Task: estimate the r²SCAN result for Ta4CP2 (P-62m).
Answer: DOS(EF) (with SOC) 0.47 per eV per atom and E_coh (SOC) 7.16 eV per atom

Task: estimate the r²SCAN result for Ni3Sb2 (Ibam).
Answer: DOS(EF) (with SOC) 0.42 per eV per atom

Task: estimate the r²SCAN result for GaTa4Si (I422, tetragonal).
Answer: DOS(EF) (with SOC) 0.54 per eV per atom

Task: estimate the r²SCAN result for ZnIr3Fe2 (P4/mmm, tetragonal).
Answer: DOS(EF) (with SOC) 0.35 per eV per atom and E_coh (SOC) 5.17 eV per atom